Calculated properties

With r2SCAN, we obtain for Sc4RuAl3 in P4/mmm a per-axis rms displacement of Sc atoms from equilibrium at 0 K of 0.046 Å, a per-axis rms displacement of Ru atoms from equilibrium at 0 K of 0.036 Å and a per-axis rms displacement of Al atoms from equilibrium at 0 K of 0.055 Å.

Calculations on RhMnBaO6 in No. 149 with r2SCAN yield a manganese site moment of 2.33 μ_B, a rhodium site moment of -1.10 μ_B and an oxygen site moment of -0.19 μ_B.

With r2SCAN with HSE06 band edges, we obtain for a Co-on-Te substitution (CoTe) in Na2Te2O5 in No. 15 (site 8f at 0.06 0.5 0.18, in the growth that favours it most) (remark: further charges may be stable) a defect formation enthalpy with the Fermi energy at midgap of 1.66 eV.

With HSE06, we obtain for the (111) surface of Hf3GeO8 in P-43m (ending in 3 O over O, from the bulk band edges) a CBM depth below vacuum of 2.83 eV.

With LDA, we obtain for the LiP (010) surface in No. 14 (7.4 Å film) a WF of 4.48 eV.

Calculations on SnLaSb in No. 63 with r2SCAN+rVV10 yield an occupation n_5d per La atom of 2.3, an occupation n_4f per La atom of 0.2, a La 4f-band center vs. E_F (occupied states) of -1.52 eV, an occupation n_5s per Sn atom of 1.5, a Sn 5s-band center vs. E_F (occupied states) of -6.90 eV and an occupation n_5p per Sn atom of 2.5.

With r2SCAN+SOC, we obtain for a Ge-on-Sb substitution (GeSb) in Ga3Au4Ba2Sb in No. 115 (1 in 4) (remark: doubtful: it includes the strain energy of another functional's geometry) a substitution energy of 0.19 eV.

With HSE06, we obtain for AlGa5N4As2 in No. 156 an average volume per atom of 14.5 Å^3/atom.

Calculations on K2PdBr4 in P4/mmm with r2SCAN yield a constant-volume temperature coefficient of the bandgap at 300 K of -1.25 meV/K, a constant-volume zero-point band-gap renormalisation of -197 meV and a phonon-induced band gap shift at 300 K (fixed lattice, including zero-point motion) of -482 meV.

Calculations on a randomly substituted solid solution of Cu3Sb0.625As0.375S4 in No. 121 with HSE06 yield a computed smallest direct gap of 0.57 eV and a computed band gap bowing parameter of 0.08 eV.

With PET-OMAD-S (machine-learned potential), we obtain for GaAl3Ca2Te8 in No. 5 (remark: doubtful: it relaxed to a cell whose proportions differ from the given one's by over 8%) a lowest zone-center optical phonon frequency (negative if imaginary) of 28.85 cm⁻¹.

With r2SCAN, we obtain for FrF5 in No. 15 an occupation n_2p per F atom of 5.1 and a DOS-weighted average of E − E_VBM over occupied F 2p states of -3.47 eV.

Calculations on the (0001) surface of Bi4As2S3 in P-3m1 (ending in S over Bi) with r2SCAN+rVV10 yield a shift of the outer S atoms toward the vacuum, relative to the slab midplane of 0.00 Å.

Calculations on CdCu2SiSeS3 in No. 8 with r2SCAN yield a conduction-band density-of-states effective mass of 0.20 m₀, an effective density of states in the conduction band at 300 K of 2.2e+18 cm⁻³, an E_CB2 − E_CB1 of 0.85 eV, a hole mass of 1.1 m₀, a hole density-of-states effective mass of 2.0 m₀ and an effective density of states in the valence band at 300 K of 7.1e+19 cm⁻³.

With r2SCAN, we obtain for Bi2TmO4Br in No. 123 (at 600 K) a heat-carrier mean free path (median) of 14 nm, a median heat-carrier speed of 2.1 km s⁻¹ and a median τ of heat-carrying phonons of 6.6 ps.

Calculations on the (100) surface of BaSn(PO4)2 in C2/m (ending in O over O) with r2SCAN yield an occupied surface-state energy relative to the VBM of 1.32 eV, a depth of empty surface states below the conduction band minimum of 0.92 eV and a mean of the two principal surface stresses (tension positive) of 0.8 N/m.

Calculations on RuCrP in No. 62 (+1.6% biaxial strain in the (001) plane) with PBEsol yield an average volume per atom of 13.0 Å^3/atom.

Calculations on the PtPd2Co (100) surface in No. 99 (outermost layer CoPd, subsurface PdPt and, on the other side, outermost layer PdPt, subsurface CoPd) with r2SCAN yield a γ_avg of 1.91 J/m^2 and a mean tensile surface stress τ (in-plane average) of 1.0 N/m.

With r2SCAN+U, we obtain for Cr2CaO4 in No. 227 an average Bader volume per Ca atom of 12.9 Å3, an average Bader volume per Cr atom of 8.2 Å3 and an average Bader volume per O atom of 13.2 Å3.

Calculations on a Ba-on-K substitution (BaK) in perovskite MgKF3 with r2SCAN with HSE06 band edges (remark: further charges may be stable) yield a number of unpaired electrons in the +1 charge state of 0.00 and a number of unpaired electrons in the 0 charge state of 1.

With r2SCAN+U+rVV10, we obtain for Sc2MgO4 in No. 227 an average volume per atom of 11.9 Å^3/atom.

With HSE06, we obtain for C16H12O10 in No. 2 a computed smallest direct gap of 3.68 eV and a computed band gap in the presence of spin-orbit coupling of 3.66 eV.

Calculations on PbBiO5N in No. 8 with r2SCAN+rVV10 shifted to the HSE06 gap yield a refractive index (589 nm, nearly ⊥ ab plane) of 2.17, a refractive index at 589 nm in a direction 3° from the a axis of 2.19 and a real part of the refractive index for E ∥ b at 589 nm of 2.20.

With PBEsol, we obtain for Cs2SrCdBr6 in Fm-3m a bulk elastic modulus of 24 GPa.